Within r²SCAN, Y3BO6 (Cmc21, #36) is found to have a Fröhlich α (holes) of 4.18, a polaron binding energy for holes of 318 meV and a mean longitudinal optical phonon energy of 72 meV. BaSrCaWO6 (P-1) was studied in r²SCAN, where its Fröhlich α (holes) equals 9.31 and its mean longitudinal optical phonon energy equals 62 meV. Within r2SCAN+rVV10 and r2SCAN, CH4N3Rb (Pnma, #62) is found to have a Fröhlich α (holes) of 7.29 and a mean longitudinal optical phonon energy of 32 meV. Within r²SCAN, bismite (Bi2O3) is found to have a Fröhlich α (holes) of 2.57, a polaron binding energy for holes of 136 meV, a hole polaron effective mass of 2.1 m0 and a mean longitudinal optical phonon energy of 51 meV.